DFT results

With r2SCAN+rVV10, we obtain for InI (space group Cmcm) a total magnetic moment per formula unit of 0.00 μB.

With DFT (r2SCAN), we obtain for Na4Mn3CrSe8 (space group R-3m) a total magnetic moment per formula unit of 15.00 μB.

Calculations on MnSn4 (space group Fmmm) with MVS yield a total magnetic moment per formula unit of 0.00 μB.

Calculations on PdSO3 (space group P21/m) with r2SCAN+rVV10 yield a total magnetic moment per formula unit of 0.00 μB.

With DFT (r2SCAN), we obtain for FeCo4Pd2Pt3 (space group Pmm2) (remark: another spin order may be lower) a total magnetic moment per formula unit of 13.10 μB.

Calculations on CdI2-type HfS2 with r2SCAN+rVV10 yield a total magnetic moment per formula unit of 0.00 μB.

With DFT (r2SCAN), we obtain for Nb3Ru (space group P4/mmm) a total magnetic moment per formula unit of 0.00 μB.

With DFT (r2SCAN), we obtain for Sc5SiSe4 (space group I4/m) a total magnetic moment per formula unit of 0.00 μB.

Calculations on Ta4Nb2MnFe6H3 (space group R32) with DFT (r2SCAN) (remark: the magnetic order is undecided) yield a total magnetic moment per formula unit of 2.06 μB.

Calculations on BiNbSiO6 (space group P312) with DFT (r2SCAN) yield a total magnetic moment per formula unit of 0.00 μB.

Calculations on RbNaRhF6 (space group P312) with vdW-DF2 (remark: another spin order may be lower) yield a total magnetic moment per formula unit of 1.00 μB.

With DFT (r2SCAN), we obtain for Mn2CoPd (space group P4/mmm) a total magnetic moment per formula unit of 9.29 μB.

With LDA+U, we obtain for Ba2FeTaO6 (space group P4/mmm) (remark: other calculations of this phase find no net moment) a total magnetic moment per formula unit of 4.93 μB.

Calculations on Ga2Al7As9 (space group P3m1) with r2SCAN+rVV10 yield a total magnetic moment per formula unit of 0.00 μB.

Calculations on Cs2NdIO6 (space group Fm-3m) with r2SCAN+rVV10 (remark: 4f moments left out) yield a total magnetic moment per formula unit of 0.00 μB.

Calculations on ZrAl (space group Pbam) with DFT (r2SCAN) yield a total magnetic moment per formula unit of 0.00 μB.

Calculations on TlMgB5O10 (space group P2_1/c) with DFT (r2SCAN) yield a total magnetic moment per formula unit of 0.00 μB.

With HSE06+D3, we obtain for MgZnC8O8N12H20Cl4 (space group P-1) a total magnetic moment per formula unit of 0.00 μB.

Calculations on Li2ReBr6 (space group P-31m) with DFT-PBEsol (remark: not the ground state) yield a total magnetic moment per formula unit of 3.00 μB.

Calculations on RbBaTaO4 (space group P4/nmm) with r2SCAN+rVV10 yield a total magnetic moment per formula unit of 0.00 μB.

With hybrid DFT (HSE06), we obtain for YCrGeO5 (space group Pbam) a total magnetic moment per formula unit of 0.00 μB.

Calculations on Sr2EuRuO6 (space group P21/c) with DFT (r2SCAN) yield a total magnetic moment per formula unit of 0.00 μB.

Calculations on Mg3TiO5 (space group Cmcm) with DFT (r2SCAN) yield a total magnetic moment per formula unit of 0.00 μB.

Calculations on Rb2W2O7 (space group P2_1/c) with r2SCAN+U yield a total magnetic moment per formula unit of 0.00 μB.